## Pd6Au5Ge [Immm]
r²SCAN results
electronic density of states at the Fermi level N(EF): 0.25 per eV per atom

## NbMo2ReTe8 [Pmm2], As substituting for Te (site 4 of 4), 1 in 32
r²SCAN-L results
remark: doubtful: it includes the strain energy of another functional's geometry
substitution energy: 0.8 eV

## ScVO2Br2 [Pmm2]
r²SCAN+U+rVV10 results
enthalpy of formation: -2.5 eV per atom

## digallium pentatelluride [Cmc2_1]
r²SCAN+rVV10 results
CBM effective mass: 0.39 m₀

## Al2P4S13 [P-1]
r²SCAN+rVV10 results
shortest P–S distance: 1.99 Å
shortest Al–S distance: 2.36 Å

## Li2MgSi [P-43m], substitutional terbium on the lithium site, site 4e at 0.23 0.23 0.23
HSE results
remark: further charges may be stable; 4f levels left out
(+/2+) charge transition level above the VBM: 0.42 eV
(+/2+) charge transition level below the CBM: 0.07 eV
(0/+) charge transition level above the VBM: 0.48 eV
donor ionization energy (0/+): 0.02 eV

## Al4C2SeS [I-4]
r²SCAN results
electron–LO-phonon coupling constant αe: 0.504
binding energy of the electron polaron: 35 meV
electron polaron effective mass: 0.35 m₀
hole Fröhlich parameter αh: 0.833
polaronic binding energy of a hole: 58 meV

## chalcopyrite copper gallium selenide
Boltzmann equation in r²SCAN results
ratio of coherence conductivity κc to total lattice thermal conductivity κL at 300 K (BTE with the r2SCAN functional): 2.00 %
lattice thermal conductivity anisotropy ratio κ_max/κ_min at 300 K (BTE, r2SCAN): 1.09
minimum over directions of the lattice thermal conductivity κl at 300 K from r2SCAN Boltzmann transport: 8.08 W/m-K
mean relative phonon linewidth at 300 K (BTE, r2SCAN): 1.70 %
r²SCAN-calculated mean κph at 300 K: 8.32 W/m-K